First-principles data

DFT-r2SCAN run on MgCd2HgSe4 (I-42m, No. 121) finished: volume of the unit cell (16 atoms) = 453.3 Å³, volume per atom = 28.33 Å³
DFT (LDA) run on La3In2 (I4/mmm, No. 139) finished: cell volume V (Z = 2) = 292.4 Å³
DFT-r2SCAN run on mu-phase Ta6Ni7 finished: volume of the unit cell (hexagonal axes, Z = 3) = 532.0 Å³
DFT-r2SCAN run on Cr3Fe (Cmmm, No. 65) finished: unit cell volume (8 atoms) = 103.4 Å³, volume per atom = 12.93 Å³
MACE-MPA-0 (machine-learned potential) run on ScCo4Sb2 (P4_2/mnm, No. 136) finished: cell volume (14 atoms) = 212.9 Å³
r2SCAN+SOC run on Cd4BeS5 (I-4m2, No. 119) finished: unit-cell volume = 457.0 Å³, number of formula units Z = 2, volume per atom = 22.85 Å³
MACE-MPA-0 (machine-learned potential) run on ZrRu3C (Pm-3m, No. 221) finished: cell volume V (Z = 1) = 68.98 Å³
DFT-r2SCAN run on AlBiO2 (C2/m) finished: conventional cell volume (Z = 2) = 109.3 Å³